Q: What does r2SCAN meta-GGA give for Ta$_4$Mo [R$\bar{3}$m, no. 166]?
A: The unit cell volume (hexagonal axes, Z = 3) is 263.1 Å³.